First-principles data

Formula	Space group	Case	Method	r²SCAN BTE mode-averaged phonon linewidth normalized by frequency at 300 K with mass substitution on one element [%]
SrZr$_4$(AsO$_4$)$_6$	#148	temperature: 300, mass of: Sr, mass: 9.0	Boltzmann equation in r2SCAN, with Sr's mass set to 9	8.03